1. Cu3InAlBi3 (space group P1, no. 1): r²SCAN+rVV10 theoretical density 8.28 g/cm^3, energy relative to competing phases 39 meV/atom, cohesive energy 3.37 eV/atom, Fermi-level density of states 0.21 per eV per atom
2. PdZn2 (space group P4/mmm, no. 123): DFT-PBEsol theoretical density 7.757 g/cm^3, average nearest-neighbour interatomic distance 2.550 Å, unit cell dimension a 4.293 Å, unit cell dimension c 2.755 Å, mean distance between the zinc site and the 15 closest atoms 3.223 Å
3. Mg2Ti2Se5 (space group P21/m, no. 11): r²SCAN+rVV10 theoretical density 4.74 g/cm^3, energy relative to competing phases 89 meV/atom, cohesive energy 4.32 eV/atom, Fermi-level density of states 0.17 per eV per atom
4. a-GeSiSe (atomic ratio Ge:Si:Se = 8:36:56): r²SCAN+rVV10 (remark: a learned potential made the glass) density (d) 3.460 g/cm^3, Young's modulus 22.019 GPa, mean coordination number 2.860, mean nearest-neighbour bond distance 2.334 Å, formation energy per atom -0.283 eV/atom
5. CrB-type HfAl (space group Cmcm): DFT-PBEsol theoretical density 9.22 g/cm^3, energy relative to competing phases 18 meV/atom, Fermi-level density of states 0.55 per eV per atom; vs experimental value: density 8.97 g/cm³ (Bf type, powder, directly measured density)
6. TiNb2Te6 (space group C2/m, no. 12): rev-vdW-DF2 theoretical density 7.01 g/cm^3, energy relative to competing phases 25 meV/atom, Fermi-level density of states 0.69 per eV per atom
7. Co6RhPd (space group Fm-3m): DFT (r2SCAN) theoretical density 9.77 g/cm^3, cohesive energy 4.71 eV/atom, Fermi-level density of states 0.69 per eV per atom
8. PtSi64 (space group P-43m, no. 215): DFT (r2SCAN) theoretical density 2.55 g/cm^3